{"formula": "La2Au3AlSn4", "sg": "P-4m2", "xc": "hybrid DFT (HSE06)", "calculated band gap [eV]": 0.00}
{"formula": "Rb2PuI4Br2", "sg": "C2/m", "xc": "hybrid DFT (HSE06)", "calculated band gap [eV]": 1.49}